La2NiRh2 [Cmce], (001) surface, ending in Ni over La by r2SCAN → WF 2.89 eV
orthorhombic MnAlGeO5 [Pnnm, No. 58] by r2SCAN → magnetic ordering temperature in the mean-field approximation 281 K, velocity of the slowest spin waves 7.6 km/s